Simulation summary

## Mg14CoVO16 (Pmmm), at 300 K
r²SCAN+U results
frequency below which heat is carried in 100 nm grains (50%): 174 cm-1
frequency below which heat is carried in 100 nm grains (90%): 383 cm-1

## barium gadolinium fluoride (C2/c), temperature: 300 K
r2SCAN meta-GGA results
frequency below which heat is carried in 100 nm grains (50%): 58 cm-1
frequency below which heat is carried in 100 nm grains (90%): 206 cm-1

## huntite-type YGa3(BO3)4 (R32), at 300 K
r2SCAN meta-GGA results
frequency below which heat is carried in 100 nm grains (50%): 113 cm-1
frequency below which heat is carried in 100 nm grains (90%): 258 cm-1

## gadolinium sesquichloride (C2/m), temperature: 600 K
r²SCAN+rVV10 results
frequency below which heat is carried in 100 nm grains (50%): 50 cm-1
frequency below which heat is carried in 100 nm grains (90%): 93 cm-1

## YWN₃ (R3c), temperature: 600 K
r2SCAN meta-GGA results
frequency below which heat is carried in 100 nm grains (50%): 83 cm-1
frequency below which heat is carried in 100 nm grains (90%): 353 cm-1

## mullite-type YMn₂O₅, temperature: 600 K
r²SCAN+U results
frequency below which heat is carried in 100 nm grains (50%): 89 cm-1
frequency below which heat is carried in 100 nm grains (90%): 279 cm-1

## In5As3Se3 (Pmm2), at 600 K
r²SCAN+rVV10 results
frequency below which heat is carried in 100 nm grains (50%): 43 cm-1
frequency below which heat is carried in 100 nm grains (90%): 118 cm-1